DFT results

Q: What does r2SCAN meta-GGA give for ThH2Po in Pmmn?
A: The ΔE_hull is 0.0 meV atom⁻¹, the cohesion energy is 4.05 eV/atom, the ρ is 10.45 g cm⁻³ and the energy of formation including the spin-orbit interaction is -0.810 eV/atom.

Task: estimate the r2SCAN meta-GGA result for tetragonal Al2GaNi3 in #123.
Answer: Ni 3d electron count per atom (filled states) 9.0, occupied Ni 3d band center relative to the Fermi level -2.34 eV, Ga 4s electron count per atom (filled states) 1.1, occupied Ga 4s band center relative to the Fermi level -7.91 eV, Ga 4p electron count per atom (filled states) 2.4 and occupied Ga 4p band center relative to the Fermi level -4.76 eV